DFT results

hexagonal ScCrC₂ (P6₃/mmc) | DFT (r2SCAN) | volume of the unit cell (8 atoms): 83.20 Å³
orthorhombic Nb₄N₃ (Cmmm) | DFT (r2SCAN) | unit-cell volume: 166.5 Å³ | number of formula units Z: 2 | volume per atom: 11.90 Å³
tetragonal Ta₃Co₅B₂ (P4/mbm) | DFT (r2SCAN) | conventional cell volume: 230.2 Å³ | number of formula units Z: 2 | volume per atom: 11.51 Å³
V4Mo (R-3m) | r²SCAN+SOC | cell volume V (hexagonal axes, 15 atoms): 205.4 Å³
cubic Zn₂PbO₄ (Fd3̄m) | MACE-MPA-0 (machine-learned potential) | unit cell volume: 712.7 Å³ | number of formula units Z: 8
hexagonal Ti₆MoAlC₄ (P6̄m2) | HISS | unit cell volume (Z = 1): 147.1 Å³
CsRb3Cl4 (Pm-3m) | CHGNet 0.3.0 (machine-learned potential) | unit cell volume: 314.5 Å³ | number of atoms in the cell: 8
monoclinic InGaBP₃ (Cm) | DFT (PBEsol) | unit cell volume (Z = 2): 219.3 Å³